## SrCaZn2O4 in P21/m
r2SCAN results
unit cell volume (16 atoms): 205.9 Å³
volume per atom: 12.87 Å³

## OsAl2 in P6_222, no. 180
r2SCAN results
unit cell volume: 124.6 Å³
number of formula units Z: 3
volume per atom: 13.85 Å³

## AgCuAl2S4 in I-42m
SevenNet-l3i5 (machine-learned potential) results
unit cell volume (16 atoms): 322.0 Å³

## wurtzite GaAs in P63mc
PET-OMAD-S (machine-learned potential) results
unit cell volume (4 atoms): 90.86 Å³

## Mg6InSn in P4/mmm
HSE06 results
unit cell volume: 179.1 Å³
number of atoms in the cell: 8

## ZrIrZnIn in F-43m, no. 216
HSE06 results
unit cell volume: 276.5 Å³
number of atoms in the cell: 16

## Sc4BCl5 in C2/m, no. 12
PBEsol results
unit cell volume (Z = 2): 395.6 Å³
volume per atom: 19.78 Å³

## BaZnTh2N4 in P-3m1, no. 164
r²SCAN+rVV10 results
unit cell volume: 151.2 Å³
number of formula units Z: 1
volume per atom: 18.90 Å³

## TaAg2 in Cmcm, no. 63
r2SCAN results
unit cell volume (Z = 4): 206.8 Å³
volume per atom: 17.23 Å³

## KCuTi2S4 in R-3m
r2SCAN results
unit cell volume (hexagonal axes): 432.5 Å³
number of atoms in the cell: 24

## InAl5As3Bi3 in P3m1, no. 156
SOGGA11-X results
unit cell volume: 341.1 Å³
number of atoms in the cell: 12

## In2Au3Sb5 in R3m, no. 160
PBEsol results
unit cell volume (hexagonal axes, Z = 3): 921.8 Å³